Computed values

r2SCAN+rVV10 predicts that K3BiSe3 in P213 (absolute temperature 300 K) has a median free path ℓ of the phonons that carry heat of 16 nm, a median heat-carrier speed of 1.3 km s⁻¹ and a median relaxation time τ of the heat carriers of 11 ps.

r2SCAN+rVV10 gives NH4TlCl4 in I41/a an electron effective mass in the ab plane of 0.78 m_0 and an electron effective mass along the c axis of 0.88 m_0.

r2SCAN meta-GGA predicts that MoSiGe in P3212 (+1.5% biaxial strain in the (0001) plane, other dimensions held) (remark: without LO-TO splitting) has a highest phonon wavenumber at q = 0 (without LO–TO splitting) of 348 1/cm.

r2SCAN+rVV10 gives Li5Bi4S9 in I4/mmm a calculated density of 5.15 g cm⁻³, a ΔE vs. competing phases of 61 meV/atom, a cohesive energy per atom of 3.39 eV atom⁻¹ and a density of states at the Fermi energy of 0.34 per eV per atom.

rSCAN predicts that TaNbW2 in Pmmm (-1.5% biaxial strain in the (001) plane) has a mean density of states in a window of roughly ±0.2 eV centred on EF of 0.656 states/eV per atom and an average vF of 7.142 10⁵ m/s.

r2SCAN+rVV10 gives a-(La2O3)0.242(HfO2)0.41(ZrO2)0.348 (remark: a learned potential made the glass; this method failed its lab check; its conductivities tend to be low) an Allen–Feldman thermal conductivity κAF at 300 K of 0.790 W/(m·K) and a heat diffusivity at 300 K of 0.336 mm²/s.

r2SCAN meta-GGA gives a (210)-oriented surface of orthorhombic SrRuO3 an E_surf of 1.46 J/m^2.

HSE06 hybrid DFT gives ilmenite-type MnVO3 in P-1 a highest Mn on-site moment magnitude within atom-centered spheres of 4.10 μ_B and a highest V on-site moment magnitude within atom-centered spheres of 0.78 μ_B.

GW (G₀W₀@r2SCAN) predicts that SrAg2SiSeS3 in P1 has a computed direct gap Eg^dir of 2.30 eV, a quasiparticle weight at the valence band maximum of 0.78, a renormalisation factor Z at the conduction-band minimum of 0.80, a computed SOC-corrected band gap of 1.71 eV and a computed direct gap Eg,dir with spin-orbit coupling included of 2.29 eV.

r2SCAN meta-GGA predicts that YAl3O6 in C2/c has a root-mean-square displacement of Y along one axis at 298 K of 0.062 Å, a root-mean-square displacement of Al along one axis at 298 K of 0.060 Å and a root-mean-square displacement of O along one axis at 298 K of 0.071 Å.

r2SCAN meta-GGA gives V3Te in Pm-3n a root-mean-square displacement of V along one axis at 298 K of 0.062 Å and a root-mean-square displacement of Te along one axis at 298 K of 0.060 Å.

r2SCAN+rVV10 predicts that ordered Mg0.75Cd0.25Te in P-43m has an E_hull of 2 meV/atom, a cohesive energy per atom of 3.00 eV atom⁻¹, a calculated density of 4.29 g cm⁻³ and a heat of formation with spin-orbit effects included of -0.890 eV atom⁻¹.

HSE06 hybrid DFT predicts that TaNb2Al in P4/mmm (remark: without LO-TO splitting) has a highest phonon wavenumber at q = 0 (without LO–TO splitting) of 308 1/cm.

r2SCAN meta-GGA predicts that Hf2Se3 in R-3 has a formation enthalpy of -1.43 eV atom⁻¹.

HSE06+D3 predicts that In2H2FBr3 in P3m1 has a volume per atom of 18.8 Å³/atom.

r2SCAN+U gives KNiFeF6 in P312 a paramagnetic Curie temperature θp of -6.2 K.

r2SCAN+rVV10 predicts that VAt3 in P63/mcm has a volume per atom of 37.4 Å³/atom.

HSE06 + spin-orbit coupling gives hole carriers in Cu2MgSiS4 in Pmn21 a Seebeck coefficient S at T = 300 K and doping concentration 1e+18 cm⁻³ of 530 uV/K, a Seebeck coefficient S at T = 300 K and doping concentration 1e+19 cm⁻³ of 335 uV/K, a Seebeck coefficient S at T = 300 K and doping concentration 1e+20 cm⁻³ of 161 uV/K and a Seebeck coefficient S at T = 300 K and doping concentration 1e+21 cm⁻³ of 65 uV/K.

r2SCAN+rVV10 gives OsOBr2 in Immm a calculated density of 7.32 g cm⁻³, a ΔE vs. competing phases of -51 meV/atom and a cohesive energy per atom of 4.20 eV atom⁻¹.

r2SCAN+rVV10 predicts that K10Po4Se in I4/m has a dNN(K–Se) of 3.39 Å and a dNN(K–Po) of 3.56 Å.

r2SCAN meta-GGA predicts that PdPt6Cu in Fm-3m has an imaginary part of the interband dielectric function at 3 eV of 9.7 and an imaginary part of the interband dielectric function at 5 eV of 4.6.

r2SCAN meta-GGA predicts that YbTi2Al20 in Fd-3m has an imaginary part of the interband dielectric function at 0.5 eV of 128, an imaginary part of the interband dielectric function at 0.75 eV of 131, an imaginary part of the interband dielectric function at 1 eV of 99, an imaginary part of the interband dielectric function at 1.25 eV of 68, an imaginary part of the interband dielectric function at 1.5 eV of 47 and an imaginary part of the interband dielectric function at 2 eV of 33.

r2SCAN+rVV10 predicts that Sr2CeTaO6 in C2/m (remark: the magnetic order is undecided) has a highest magnetic moment on any atom of 0.92 μ_B, a net magnetization of 0.08 T and an energy by which FM order is favored over the best competing order of 0.0 meV per magnetic atom.

r2SCAN+U predicts that Mn2P3O10 in P-1 has an electron DOS mass mde of 6.0 m_0, an effective density of states in the conduction band at 300 K of 3.7e+20 cm⁻³, an energy of the next same-spin conduction band above the lowest conduction band of 0.06 eV, an exchange splitting between the conduction band minima of the two spin channels of 2.28 eV, a hole effective mass of 7.0 m_0 and a hole density-of-states effective mass of 5.1 m_0.